Ti6Ga2BC (space group Fm-3m); SCAN+rVV10; unit cell volume (Z = 4) 583.9 Å³
niobium molybdenum silicide (Nb3MoSi2) (space group Fmm2); PBEsol; unit cell volume (24 atoms) 372.2 Å³
BaBi2 intermetallic (space group P21/m); r²SCAN+rVV10; volume of the unit cell 224.3 Å³; number of formula units Z 2
bismuth gallium oxide (Bi2Ga4O9) (space group Pbam); PBE; unit-cell volume 409.2 Å³; number of atoms in the cell 30; volume per atom 13.64 Å³
AsTeSe2 (space group P1); r2SCAN; unit-cell volume (8 atoms) 293.7 Å³; volume per atom 36.71 Å³
Zr3PdPt2In3 intermetallic (space group P-62m); r2SCAN; unit-cell volume (9 atoms) 175.1 Å³
Ba2Cd3AgGe4 (space group C222); PBEsol; unit cell volume 471.6 Å³; number of atoms in the cell 20
YSiTe3 (space group P-31m); MACE-MPA-0+D3(BJ) (machine-learned potential); cell volume (Z = 2) 320.3 Å³
PbBiPO5 (space group P-1); PBEsol; volume of the conventional unit cell (Z = 2) 242.2 Å³
zinc-blende InSb (space group F-43m); SevenNet-l3i5 (machine-learned potential); unit cell volume 293.4 Å³; number of formula units Z 4
Mg3SeTe2 (space group P63mc); SevenNet-l3i5 (machine-learned potential); unit cell volume 381.9 Å³; number of atoms in the cell 12
ZrTi3Si4 (space group Pm); r2SCAN; unit cell volume 124.2 Å³; number of formula units Z 1; volume per atom 15.53 Å³
LiHgSI (space group Pna21); r²SCAN+rVV10; volume of the conventional unit cell 447.0 Å³; number of formula units Z 4; volume per atom 27.94 Å³
hafnium telluride (Hf2Te) (space group I4/mmm); AM05; unit-cell volume 127.4 Å³; number of formula units Z 2
Na4SbCoO5 (space group Cmcm); PBE+U; unit-cell volume 620.0 Å³; number of formula units Z 4
Ti3O3N2 (space group Cmcm); r²SCAN+rVV10; conventional cell volume (Z = 4) 363.2 Å³
L12 PtNi3; PBE; unit cell volume (4 atoms) 48.76 Å³; volume per atom 12.19 Å³
AcBeGeH (space group P3m1); r2SCAN; conventional cell volume (4 atoms) 70.04 Å³
Cs2TeO4 (space group I4/mmm); r2SCAN; unit cell volume (14 atoms) 255.5 Å³
RbGdO2 (space group R-3m); r2SCAN; unit cell volume (hexagonal axes) 212.5 Å³; number of formula units Z 3
cesium bismuth antimonide (Cs12BiSb3) (space group Pm-3m); PBE; unit cell volume (16 atoms) 828.4 Å³
CoAl15Ge16O48 (space group P312); r2SCAN; unit-cell volume 931.2 Å³; number of formula units Z 1
CrPt6In (space group P4/mmm); r2SCAN; unit cell volume (Z = 1) 124.3 Å³
cadmium rhodium chloride (CdRhCl6) (space group R-3); MS0; volume of the conventional unit cell (hexagonal axes, Z = 3) 550.7 Å³
γ-CuBr; AM05; volume of the unit cell (8 atoms) 181.2 Å³
Rb6(TeO3)TeF2 (space group Cm); r2SCAN; cell volume V (26 atoms) 698.6 Å³
orthorhombic PtGe; PET-OMAD-S (machine-learned potential); unit cell volume 129.1 Å³; number of atoms in the cell 8
Cu2HgSiSe3S (space group Pmn21); r²SCAN+rVV10; unit cell volume (16 atoms) 340.8 Å³
strontium zinc aluminum germanide (Sr3ZnAl3Ge2) (space group P-62m); r2SCAN; volume of the unit cell (Z = 1) 213.1 Å³; volume per atom 23.68 Å³
ZnGe2SnTe5 (space group P3m1); rev-vdW-DF2; unit cell volume (Z = 1) 250.5 Å³
Al5P3As2 (space group Imm2); PBEsol; volume of the unit cell 429.1 Å³; number of formula units Z 2
hexagonal LiZnSb (space group P63mc); HSE06; unit cell volume 122.6 Å³; number of formula units Z 2; volume per atom 20.43 Å³